Computed values

At the r²SCAN level, Ho₃NSe₃ [#15] shows a G-modulus of 38.3 GPa, a Young's modulus (Y) of 97.1 GPa, a ν of 0.27, a density of 7.41 g/cm³, a bulk modulus −V(∂P/∂V) of 68.6 GPa and an elastic anisotropy (universal index) of 0.40.